{"formula": "orthorhombic LaMnC2", "sg": "Amm2, #38", "xc": "DFT (r2SCAN)", "C11 [GPa]": 186, "C12 [GPa]": 48.1, "C13 [GPa]": 69.6, "C22 [GPa]": 288, "C23 [GPa]": 97.2, "C33 [GPa]": 253}
{"formula": "monoclinic TiSnS4", "sg": "C2/m, #12", "xc": "r2SCAN+rVV10", "volume-normalized absorption cross section of a small nanosphere in water (400–700 nm) [μm²/μm³]": 11, "volume-normalized absorption cross section of a small nanosphere in water (700–1350 nm) [μm²/μm³]": 2.8}
{"formula": "monoclinic CsLiZnO2", "sg": "C2/c, #15", "xc": "AFQMC on cohesion (with the RPA's size correction)", "cohesive energy from auxiliary-field quantum Monte Carlo [eV atom⁻¹]": 3.501, "relative correlation contribution to the cohesive energy [%]": 46}
{"formula": "monoclinic Cd2Sn2Sb3As", "sg": "C2, #5", "xc": "r2SCAN + spin-orbit coupling", "remark": "The undoped crystal's own electrons and holes change the coefficient by 10 μV/K or more up to 10¹⁹ per cm³ at 300 K, up to 10¹⁹ at 600 K and up to 10²⁰ at 900 K, and the second set's often at heavier doping and lower temperature too. Those values, of which some even have their sign reversed, hang on the gap, and on giving electrons and holes the same relaxation time. r2SCAN usually makes a gap too narrow. HSE06 gives these bands a gap of 0.04 eV", "σ_3/τ (undoped, 300 K) [×10¹⁸ per Ω m s]": 0.33, "σ_3/τ (undoped, 600 K) [×10¹⁸ per Ω m s]": 1.0, "σ_3/τ (undoped, 900 K) [×10¹⁸ per Ω m s]": 2.2}
{"formula": "K2AgYI6", "sg": "R3", "xc": "WC", "electron effective mass [m₀]": 0.62}
{"formula": "tetragonal Au2GaAlSe4", "sg": "I-4, #82", "xc": "r2SCAN+rVV10", "energy above the convex hull [meV/atom]": 112, "energy of cohesion [eV atom⁻¹]": 3.59, "ρ [g/cm^3]": 6.97, "ΔE_f with SOC [eV atom⁻¹]": -0.425}
{"formula": "AcAlSeO6", "sg": "P312", "xc": "DFT (r2SCAN)", "energy above the convex hull [meV/atom]": 48, "energy of cohesion [eV atom⁻¹]": 5.32, "ρ [g/cm^3]": 6.26, "ΔE_f with SOC [eV atom⁻¹]": -2.350}
{"formula": "R-3c In5Cl9(11-20) on Cm B4C(010)", "xc": "r2SCAN+rVV10", "closest atomic contact across the interface [angstrom]": 1.79}
{"formula": "monoclinic La2Zr2O7", "sg": "C2/m, #12", "case": "oxygen vacancy, Wyckoff 2c, x = 0, y = 0, z = 0.5", "xc": "DD-RSH-CAM", "(+2/+1) defect level above the top of the valence band [eV]": 4.58, "(+2/+1) defect level below the bottom of the conduction band [eV]": 2.62, "(+1/0) defect level above the top of the valence band [eV]": 5.38, "(+1/0) defect level below the bottom of the conduction band [eV]": 1.82, "(0/−1) defect level above the top of the valence band [eV]": 6.55, "(0/−1) defect level below the bottom of the conduction band [eV]": 0.65}
{"formula": "monoclinic CdPbSn2Te4", "sg": "P2/m, #10", "case": "using the MgPbSn2Te4 cell parameters", "xc": "DFT-PBEsol", "minimum optical phonon frequency ω_min at the Γ point (imaginary modes negative) [cm^-1]": 25.89}
{"formula": "tetragonal Ca2RhH5", "sg": "I4mm, #107", "xc": "DFT (r2SCAN)", "electron effective mass for density of states calculations [m₀]": 1.2, "electron effective density of states (Nc) at room temperature [per cm³]": 3.4e+19, "splitting between the lowest and second-lowest conduction bands [eV]": 1.68, "hole effective mass m_p* [m₀]": 1.6, "m*_DOS,h [m₀]": 3.8, "valence band effective density of states N_v at room temperature [per cm³]": 1.8e+20}
{"formula": "Pb2HgS2Se", "sg": "P1", "xc": "DFT (r2SCAN)", "Γ-point frequency of the computational cell's topmost phonon branch [cm^-1]": 263.9}
{"formula": "Sr2SmSbO6", "sg": "P21/c", "xc": "DFT (r2SCAN)", "rms vibrational amplitude of Sr in the a direction at 298 K [angstrom]": 0.086, "square root of the b-axis mean-square displacement of Sr at 298 K [angstrom]": 0.087, "u_rms,∥c(Sr, 298 K) [angstrom]": 0.087, "rms vibrational amplitude of Sm in the a direction at 298 K [angstrom]": 0.064, "square root of the b-axis mean-square displacement of Sm at 298 K [angstrom]": 0.063, "u_rms,∥c(Sm, 298 K) [angstrom]": 0.065}
{"formula": "orthorhombic CaCo2SbN", "sg": "Cmcm, #63", "xc": "DFT (r2SCAN)", "net spin moment [μB per atom]": 0.0}
{"formula": "CuGeON", "sg": "Pmc21", "xc": "r2SCAN + spin-orbit coupling", "remark": "The undoped crystal's own electrons and holes change the coefficient by 10 μV/K or more up to 10¹⁸ per cm³ at 900 K, and the second set's often at heavier doping and lower temperature too. Those values hang on the gap, and on giving electrons and holes the same relaxation time. r2SCAN usually makes a gap too narrow. HSE06 gives these bands a gap of 2.30 eV", "Seebeck coefficient S_a of the undoped material at 600 K [μV/K]": -440, "Seebeck coefficient S_a of the undoped material at 900 K [μV/K]": -352, "Seebeck coefficient along b at zero doping and T = 600 K [μV/K]": -1076, "Seebeck coefficient along b at zero doping and T = 900 K [μV/K]": -769, "thermopower S (undoped, c direction, 900 K) [μV/K]": -16}
{"formula": "orthorhombic Ba3TaP3O", "sg": "Pnma, #62", "xc": "r2SCAN+rVV10 shifted to the HSE06 gap", "static index of refraction (electronic only)": 2.61, "clamped-ion dielectric permittivity ε(∞)": 6.82, "real part of the complex refractive index at 589 nm": 3.41, "optical birefringence (λ → ∞)": 0.328, "optical birefringence at 589 nm": 1.011, "direct absorption onset at α = 1 μm⁻¹ [eV]": 1.98}
{"formula": "monoclinic YNpCl6", "sg": "C2, #5", "xc": "r2SCAN+rVV10", "m(Np) [μ_B]": 3.68}
{"formula": "trigonal Sn3SeTe2", "sg": "P-3m1, #164", "xc": "r2SCAN-L", "computed E_gap [eV]": 0.0}
{"formula": "Ca6PtSb2", "sg": "P-62m", "xc": "r2SCAN+rVV10", "ρ [g/cm^3]": 4.29}
{"formula": "rhombohedral EuSn3I8", "sg": "R-3m, #166", "xc": "r2SCAN+rVV10", "computed E_gap [eV]": 0.4}
{"formula": "Zr5O2N", "sg": "C2/c", "xc": "DFT (r2SCAN)", "C11 [GPa]": 323, "C12 [GPa]": 111, "C13 [GPa]": 117, "C22 [GPa]": 337, "C23 [GPa]": 102, "C33 [GPa]": 325}
{"formula": "monoclinic HfZrS6", "sg": "Pm, #6", "xc": "HSE06+D3", "computed minimum direct band gap [eV]": 1.97, "ρ [g/cm^3]": 4.88, "signed distance to the hull of all other phases (positive above) [meV/atom]": 0}
{"formula": "zinc-blende GaAs", "case": "silver interstitial", "xc": "hybrid DFT (HSE06)", "(+1/0) defect level below the bottom of the conduction band [eV]": 0.00}
{"formula": "Rb3Ca2F7", "sg": "I4/mmm", "xc": "DFT (r2SCAN)", "per-atom electron population of the occupied Rb(4p) states": 6.0, "Rb 4p-band center vs. VBM (occupied states) [eV]": -7.21, "per-atom electron population of the occupied F(2p) states": 5.8, "F 2p-band center vs. VBM (occupied states) [eV]": -0.75}